When Na2CdCl4 in Cmmm is calculated with hybrid DFT (HSE06), the theoretical band gap is 5.35 eV.
We ran SevenNet-0 (machine-learned potential) on the potassium mercury selenide K2HgSe in Fm-3m and found that its lowest optical phonon frequency at Γ (imaginary shown as negative) is 35.34 cm^-1.
We ran hybrid DFT (HSE06) on C22H28N2O2S2 in C2 and found that its theoretical minimum vertical gap between the valence and conduction bands is 4.35 eV and its theoretical band gap including spin-orbit coupling is 4.22 eV.
When BaCl2·2H2O in P2_1/c is calculated with DFT (r2SCAN), the principal component of the electric field gradient at the barium site is -5.52 ×10²¹ V/m², the η_Q(Ba) is 1, the abs(C_Q) for Ba is 31.5 MHz and the max. NQR freq. (Ba) is 18.2 MHz.
We ran DFT (r2SCAN) on the Hf-Ni-Ir-Zn compound HfNiIrZn in I-4m2 and found that its E_form is -0.62 eV atom⁻¹.
When the scandium gallium hafnium oxide ScGaHfO5 in Cmc2_1 is calculated with DFT (r2SCAN), the E_form is -3.20 eV atom⁻¹.
When the Sm-Pd-Sn compound SmPdSn in Pnma is calculated with DFT (r2SCAN), the Drude plasma frequency is 3.49 eV, the RMS Fermi velocity is 4.48 ×10⁵ m/s, the product of electrical resistivity ρ and carrier mean free path λ is 19.4 ×10⁻¹⁶ Ω m², the minimum unscreened plasma frequency is 3.15 eV, the Drude plasma energy (maximum over directions) is 4.01 eV and the resistivity scaling figure of merit ρλ for the best axis is 14.0 ×10⁻¹⁶ Ω m².
We ran DFT (r2SCAN) on the Y-Rh-Ga-Sn compound YRh4GaSn2 in R-3m and found that its volume is 17.1 Å^3/atom.